DFT results

With r2SCAN + spin-orbit coupling, we obtain for electrons in Sr4Ti3O10 in I4/mmm a Seebeck coefficient at 600 K and a carrier concentration of 1e+18 cm⁻³ of -600 μV K⁻¹, a Seebeck coefficient at 600 K and a carrier concentration of 1e+19 cm⁻³ of -402 μV K⁻¹, a Seebeck coefficient at 600 K and a carrier concentration of 1e+20 cm⁻³ of -207 μV K⁻¹ and a Seebeck coefficient at 600 K and a carrier concentration of 1e+21 cm⁻³ of -61 μV K⁻¹.
Calculations on EuH2SiO4 in I-42d with DFT (r2SCAN) yield an avg. Bader charge (Eu) of 1.65 e, an avg. Bader charge (H) of 0.64 e, an avg. Bader charge (Si) of 3.30 e and an avg. Bader charge (O) of -1.56 e.
With r2SCAN+rVV10, we obtain for chalcopyrite magnesium silicon arsenide in #122 an E_f of -0.41 eV/atom.
With r2SCAN+rVV10, we obtain for Ca4SnSe5 in #12 a bulk modulus B of 54 GPa.
Calculations on CaY2ScAl3HfO12 in Ibca with DFT (r2SCAN) yield a ρ of 4.99 g/cm3, an energy relative to competing phases of 0 meV atom⁻¹ and a cohesion energy of 6.92 eV/atom.
Calculations on TlAg2NiF8 in #10 with r2SCAN+U yield an electric field gradient Vzz at Tl of -15.8 ×10²¹ V/m², a η of the EFG at Tl of 0.89, an electric field gradient Vzz at Ag of -10.1 ×10²¹ V/m², a η of the EFG at Ag of 0.06, an electric field gradient Vzz at Ni of -2.93 ×10²¹ V/m² and a η of the EFG at Ni of 0.10.
Calculations on C12H18Cd2Cl4N6Se2 in #2 with rVV10 (remark: doubtful) yield a directionally averaged hole effective mass (harmonic mean) of 2.660 m_e.
Calculations on Li4Sc3PuSe8 in #166 with DFT (r2SCAN) yield a CBM effective mass of 4.70 m_e.